First-principles data

Ga2In4As3P3 (P1, #1); DFT-LDA; mixing energy relative to In2GaP3 and In2GaAs3 in the Imm2 structure 8.899 meV/atom